formula, symmetry, case, method, remark, work function [eV], measured
(100) cubic Co1 Ga4 surface, Im-3m, Co termination above 4 Ga, r2SCAN, -, 4.3, -
(112) tetragonal Ge1 Zr2 surface, I4/mcm, -, LDA, -, 3.8, -
tetragonal Te4 V1, P4/nbm, "atomically thin sheet, 2 layers", rVV10, -, 5.0, -
(001) tetragonal Fe1 Ge1 Hf1 surface, P4/nmm, 12.4 Å film, r2SCAN-L, -, 3.5, -
Ca6In2O, Fm-3m, "(110) surface, ending in 2 Ca over 2 Ca", r2SCAN, -, 2.8, -
(110) tetragonal Ag5 Te4 surface, I4/m, -, r2SCAN+rVV10, -, 5.0, -
hexagonal VN (vanadium nitride), P6_3/mmc, (10-13) slab, r2SCAN, -, 3.9, VN (Fm-3m): work function 3.56 eV
Hf1 Se8 Ti1 V2, -, atomically thin sheet, r2SCAN, doubtful, 5.5, -